Formula; Symmetry; Functional; Result
Tl3TbEr2Te6; C2/m; r2SCAN+rVV10; "me* along a 0.38 m₀; electron effective mass me* along the b direction 0.38 m₀; effective electron mass along c* 4.1 m₀"
orthorhombic SrPbO3; -; r²SCAN; "me* along a 0.48 m₀; electron effective mass me* along the b direction 0.61 m₀; electron effective mass me* along the c direction 0.77 m₀"
C8H8Cu3Na2O16; P-1, No. 2; r2SCAN+rVV10; electron effective mass along a direction 24° from [111] 26 m₀
Pb4Zr2Sb2O13; Imm2, No. 44; r²SCAN; "electron effective mass me* along the b direction 0.34 m₀; electron effective mass me* along the c direction 0.39 m₀; me* along a 0.43 m₀"
PmTb3S6; P2_1/m, No. 11; r²SCAN; "electron effective mass me* along the b direction 0.43 m₀; electron effective mass in a direction tilted 2 degrees from the perpendicular to the ab plane 0.93 m₀; me* at 2° from a 1.8 m₀"
SrTcO3; Pnma; r²SCAN; "electron effective mass me* along the b direction 0.43 m₀; electron effective mass me* along the c direction 0.64 m₀; me* along a 0.64 m₀"
Cu2ZnO4; I4_1/a, No. 88; r²SCAN; "me* (∥ ab) 5.0 m₀; electron effective mass me* along the c direction 5.4 m₀"
MgCdS2; P3m1; r²SCAN; "me* (∥ ab) 0.22 m₀; electron effective mass me* along the c direction 0.19 m₀"
Na8Si7O18; R-3m, No. 166; r²SCAN; "me* (∥ ab) 0.47 m₀; electron effective mass me* along the c direction 0.48 m₀"
ordered WTe1.5Se0.5; P-6m2, No. 187; r2SCAN+rVV10; me* (∥ ab) 0.31 m₀
K2NaNbSe4; I-42m; r2SCAN+rVV10; "me* (∥ ab) 0.97 m₀; electron effective mass me* along the c direction 1.1 m₀"
Hg4As2O7; Pnma, No. 62; r²SCAN; "electron effective mass me* along the b direction 0.20 m₀; me* along a 0.41 m₀; electron effective mass me* along the c direction 0.42 m₀"
Ca2RuIrO6; C2/m; r²SCAN; "electron effective mass me* along the c direction 0.97 m₀; electron effective mass me* along the b direction 1.5 m₀"
Na6CdO4; P4_2/nmc, No. 137; r²SCAN; "me* (∥ ab) 0.35 m₀; electron effective mass me* along the c direction 0.37 m₀"
ordered CaBr0.5Cl1.5; R-3m, No. 166; r2SCAN+rVV10; "me* (∥ ab) 0.86 m₀; electron effective mass me* along the c direction 0.88 m₀"
CsRbBi; R3m, No. 160; r2SCAN+rVV10; "me* (∥ ab) 0.26 m₀; electron effective mass me* along the c direction 0.69 m₀"
CaMgSi2O6; C2/c; r²SCAN; "electron effective mass in a direction tilted 10 degrees from the perpendicular to the ab plane 0.47 m₀; electron effective mass me* along the b direction 0.48 m₀; me* at 10° from a 0.52 m₀"
SrSe3; Pc, No. 7; r2SCAN+rVV10; "me* at 6° from a 0.12 m₀; electron effective mass in a direction tilted 6 degrees from the perpendicular to the ab plane 1.7 m₀; electron effective mass me* along the b direction 10 m₀"
ordered Rb1.5Na0.5Te; Ibam, No. 72; r2SCAN+rVV10; "me* along a 0.26 m₀; electron effective mass me* along the b direction 0.27 m₀; electron effective mass me* along the c direction 0.29 m₀"
K4Au2BiAs; Amm2, No. 38; r2SCAN+rVV10; "me* along a 0.17 m₀; electron effective mass me* along the b direction 0.67 m₀; electron effective mass me* along the c direction 0.88 m₀"
C8H4CaO4; P21/c; r2SCAN+rVV10; "conduction-band effective mass 5° off the bc-plane normal 4.1 m₀; electron effective mass me* along the b direction 12 m₀; electron effective mass at 5° from the c axis 24 m₀"
LiTl2Pu3O12; R-3m, No. 166; r²SCAN; me* (∥ ab) 1.9 m₀
SrCaV2O6; Pmc2_1, No. 26; r2SCAN+U; "electron effective mass me* along the c direction 0.61 m₀; electron effective mass me* along the b direction 0.68 m₀; me* along a 5.6 m₀"
SrYAgS3; P21/m; r²SCAN; "electron effective mass me* along the b direction 0.35 m₀; me* at 4° from a 0.39 m₀; electron effective mass in a direction tilted 4 degrees from the perpendicular to the ab plane 2.2 m₀"
NaGeVS3; P2_1/m, No. 11; r2SCAN+rVV10; "electron effective mass in a direction tilted 6 degrees from the perpendicular to the ab plane 2.6 m₀; electron effective mass me* along the b direction 3.5 m₀; me* at 6° from a 15 m₀"
C4H12Cl4S2Sn; P2_1/c, No. 14; r2SCAN+rVV10; "electron effective mass me* along the b direction 1.1 m₀; conduction-band effective mass 7° off the bc-plane normal 1.2 m₀; electron effective mass at 7° from the c axis 4.6 m₀"
CuC32N8Cl16; C2/m; r2SCAN+rVV10; electron effective mass me* along the c direction 2.1 m₀
Cs3SnTe3; C2/c, No. 15; r2SCAN+rVV10; "electron effective mass along a direction 24° from [101] 0.45 m₀; electron effective mass along a direction 5° from [10−1] 1.0 m₀; electron effective mass me* along the b direction 1.9 m₀"
SrSn2S4; Pnma, No. 62; r2SCAN+rVV10; "electron effective mass me* along the c direction 0.49 m₀; electron effective mass me* along the b direction 0.79 m₀; me* along a 2.3 m₀"
TlCoTiS3; P2_1/m, No. 11; r²SCAN; "electron effective mass me* along the b direction 0.83 m₀; electron effective mass in a direction tilted 20 degrees from the perpendicular to the ab plane 2.8 m₀; me* at 20° from a 25 m₀"
K2RaTa2O7; I4/mmm; r²SCAN; me* (∥ ab) 0.32 m₀
C5H5O3N; P-1, No. 2; r2SCAN+rVV10; "electron effective mass along a direction 7° from [01−1] 2.3 m₀; electron effective mass along a direction 13° from [110] 8.1 m₀; conduction-band effective mass 29° off the bc-plane normal 30 m₀"